Simulation summary

Pt12Zn3Al (#123) was studied in r2SCAN, where its elastic constant (C11) equals 312 GPa, its elastic constant (C12) equals 201 GPa, its elastic constant (C13) equals 203 GPa, its elastic constant (C33) equals 310 GPa, its elastic constant (C44) equals 108 GPa and its elastic constant (C66) equals 106 GPa.
Within r2SCAN, Ca2HgSn (Fm-3m) is found to have an elastic constant (C11) of 83.3 GPa, an elastic constant (C12) of 18.0 GPa and an elastic constant (C44) of 30.2 GPa.
ZnInAlTe3Se (#1) was studied in r2SCAN+rVV10, where its elastic constant (C44) equals 26.1 GPa, its elastic constant (C55) equals 26.1 GPa, its elastic constant (C66) equals 32.4 GPa, its elastic constant (C14) equals 0.1 GPa, its elastic constant (C15) equals 3.6 GPa and its elastic constant (C16) equals -4.5 GPa.
NbMo2B4 (#71) was studied in r2SCAN, where its elastic constant (C11) equals 605 GPa, its elastic constant (C12) equals 183 GPa, its elastic constant (C13) equals 176 GPa, its elastic constant (C22) equals 522 GPa, its elastic constant (C23) equals 218 GPa and its elastic constant (C33) equals 555 GPa.
Mn5Cr(PO4)6 (#1) was studied in r2SCAN+U, where its elastic constant (C45) equals 1.4 GPa, its elastic constant (C46) equals 15.0 GPa and its elastic constant (C56) equals -10.0 GPa.
SrFePdAs2 (#119) was studied in r2SCAN, where its elastic constant (C11) equals 127 GPa, its elastic constant (C12) equals 38.3 GPa, its elastic constant (C13) equals 51.0 GPa, its elastic constant (C33) equals 61.1 GPa, its elastic constant (C44) equals 25.6 GPa and its elastic constant (C66) equals 28.5 GPa.
Within r2SCAN, LaRh6Sb4 (#187) is found to have an elastic constant (C11) of 229 GPa, an elastic constant (C12) of 134 GPa, an elastic constant (C13) of 127 GPa, an elastic constant (C33) of 230 GPa and an elastic constant (C44) of 52.6 GPa.
Within r2SCAN+rVV10, KSnAs (P63mc) is found to have an elastic constant (C11) of 63.9 GPa, an elastic constant (C12) of 20.4 GPa, an elastic constant (C13) of 17.2 GPa, an elastic constant (C33) of 44.6 GPa and an elastic constant (C44) of 19.1 GPa.
SnSeS (#31) was studied in r2SCAN+rVV10, where its elastic constant (C44) equals 10.0 GPa, its elastic constant (C55) equals 8.4 GPa and its elastic constant (C66) equals 44.2 GPa.
Within r2SCAN, Sc8IrZn2 (#12) is found to have an elastic constant (C44) of 52.0 GPa, an elastic constant (C55) of 14.0 GPa, an elastic constant (C66) of 49.4 GPa, an elastic constant (C15) of -3.1 GPa, an elastic constant (C25) of 1.6 GPa and an elastic constant (C35) of -0.7 GPa.
C6H8Cl2N4S2 (#14) was studied in r2SCAN+rVV10, where its elastic constant (C46) equals -0.6 GPa.
K2Hg3Ge2S8 (#41) was studied in r2SCAN+rVV10, where its elastic constant (C11) equals 48.6 GPa, its elastic constant (C12) equals 14.8 GPa, its elastic constant (C13) equals 14.0 GPa, its elastic constant (C22) equals 43.1 GPa, its elastic constant (C23) equals 18.7 GPa and its elastic constant (C33) equals 29.9 GPa.
B2 DyMg was studied in r2SCAN, where its elastic constant (C11) equals 53.1 GPa, its elastic constant (C12) equals 36.9 GPa and its elastic constant (C44) equals 40.9 GPa.
Ti4CoAg (#123) was studied in r2SCAN, where its elastic constant (C11) equals 236 GPa, its elastic constant (C12) equals 57.4 GPa, its elastic constant (C13) equals 103 GPa, its elastic constant (C33) equals 168 GPa, its elastic constant (C44) equals 82.6 GPa and its elastic constant (C66) equals 52.4 GPa.
Within r2SCAN, Mg3AgAu2 (#164) is found to have an elastic constant (C11) of 145 GPa, an elastic constant (C12) of 61.3 GPa, an elastic constant (C13) of 46.1 GPa, an elastic constant (C33) of 162 GPa, an elastic constant (C44) of 26.9 GPa and an elastic constant (C14) of -19.2 GPa.
Within r2SCAN, Y2Ru3Ga4 (#69) is found to have an elastic constant (C11) of 183 GPa, an elastic constant (C12) of 89.8 GPa, an elastic constant (C13) of 57.8 GPa, an elastic constant (C22) of 188 GPa, an elastic constant (C23) of 73.1 GPa and an elastic constant (C33) of 208 GPa.
C35H24N2O14Rh2 (#2) was studied in r2SCAN+rVV10, where its elastic constant (C11) equals 59.0 GPa, its elastic constant (C12) equals 5.1 GPa, its elastic constant (C13) equals 6.7 GPa, its elastic constant (C22) equals 20.8 GPa, its elastic constant (C23) equals 6.0 GPa and its elastic constant (C33) equals 18.2 GPa.
Within r2SCAN+rVV10, BaAu2SiSe3S (#1) is found to have an elastic constant (C24) of 2.7 GPa, an elastic constant (C25) of 0.3 GPa, an elastic constant (C26) of -0.1 GPa, an elastic constant (C34) of 3.3 GPa, an elastic constant (C35) of 0.5 GPa and an elastic constant (C36) of -1.4 GPa.
Within r2SCAN+rVV10, C12H8F12I2N2 (#2) is found to have an elastic constant (C24) of 6.5 GPa, an elastic constant (C25) of -2.8 GPa, an elastic constant (C26) of -3.0 GPa, an elastic constant (C34) of 4.6 GPa, an elastic constant (C35) of -4.0 GPa and an elastic constant (C36) of -3.6 GPa.
Fe5C2 (C2/c) was studied in r2SCAN (remark: elastically unstable), where its elastic constant (C11) equals 388 GPa, its elastic constant (C12) equals 160 GPa, its elastic constant (C13) equals 157 GPa, its elastic constant (C22) equals 305 GPa, its elastic constant (C23) equals 164 GPa and its elastic constant (C33) equals 379 GPa.
Ca4In3Ge (#123) was studied in r2SCAN, where its elastic constant (C11) equals 50.9 GPa, its elastic constant (C12) equals 33.1 GPa, its elastic constant (C13) equals 36.1 GPa, its elastic constant (C33) equals 46.3 GPa, its elastic constant (C44) equals 37.7 GPa and its elastic constant (C66) equals 37.8 GPa.
CsMoO2(NO3)3 (#5) was studied in r2SCAN, where its elastic constant (C11) equals 20.0 GPa, its elastic constant (C12) equals 6.7 GPa, its elastic constant (C13) equals 5.7 GPa, its elastic constant (C22) equals 16.5 GPa, its elastic constant (C23) equals 10.6 GPa and its elastic constant (C33) equals 24.1 GPa.
Within r2SCAN, Li4WO5 (#2) is found to have an elastic constant (C44) of 60.5 GPa, an elastic constant (C55) of 67.4 GPa, an elastic constant (C66) of 55.8 GPa, an elastic constant (C14) of 1.7 GPa, an elastic constant (C15) of 5.1 GPa and an elastic constant (C16) of -3.5 GPa.
Cu6OF11 (#1) was studied in r2SCAN, where its elastic constant (C44) equals 40.2 GPa, its elastic constant (C55) equals 37.0 GPa, its elastic constant (C66) equals 81.5 GPa, its elastic constant (C14) equals -1.3 GPa, its elastic constant (C15) equals -21.4 GPa and its elastic constant (C16) equals -4.8 GPa.
Rb2Tl2PdO6 (#12) was studied in r2SCAN, where its elastic constant (C46) equals 5.2 GPa.
Ba4RhO6 (#167) was studied in r2SCAN, where its elastic constant (C11) equals 133 GPa, its elastic constant (C12) equals 61.3 GPa, its elastic constant (C13) equals 53.9 GPa, its elastic constant (C33) equals 170 GPa, its elastic constant (C44) equals 38.0 GPa and its elastic constant (C14) equals 1.2 GPa.
BaSrAuP (#216) was studied in r2SCAN+rVV10, where its elastic constant (C11) equals 98.6 GPa, its elastic constant (C12) equals 21.5 GPa and its elastic constant (C44) equals 19.8 GPa.
Ba4Pt (#10) was studied in r2SCAN+rVV10, where its elastic constant (C46) equals 0.2 GPa.
Ca2Mg4Zn3 (#12) was studied in r2SCAN, where its elastic constant (C11) equals 83.8 GPa, its elastic constant (C12) equals 15.5 GPa, its elastic constant (C13) equals 22.8 GPa, its elastic constant (C22) equals 73.8 GPa, its elastic constant (C23) equals 23.7 GPa and its elastic constant (C33) equals 59.0 GPa.
Ca3Si8P14 (P21/c) was studied in r2SCAN, where its elastic constant (C11) equals 138 GPa, its elastic constant (C12) equals 19.7 GPa, its elastic constant (C13) equals 22.5 GPa, its elastic constant (C22) equals 87.4 GPa, its elastic constant (C23) equals 38.7 GPa and its elastic constant (C33) equals 110 GPa.
AgCd2InS4 (#8) was studied in r2SCAN+rVV10 and r2SCAN, where its elastic constant (C46) equals -0.5 GPa.
Within r2SCAN+rVV10, BaSr5As4 (#12) is found to have an elastic constant (C46) of 0.2 GPa.